Simulation summary

Calculations on Rh4SiB (C2/c) with r²SCAN yield an energy above the convex hull of 42 meV/atom, an atomization energy per atom of 5.93 eV atom⁻¹, a DOS at the Fermi level of 0.56 per eV per atom, a bare linear specific-heat coefficient γb of 7.86 mJ/(mol K²) and a mass per unit volume of 9.48 g/cm^3.

Calculations on ZrCo5Si3 (P63/m) with r²SCAN yield an energy above the convex hull of 9 meV/atom, an atomization energy per atom of 5.33 eV atom⁻¹, a DOS at the Fermi level of 0.47 per eV per atom, a bare linear specific-heat coefficient γb of 9.99 mJ/(mol K²) and a mass per unit volume of 7.22 g/cm^3.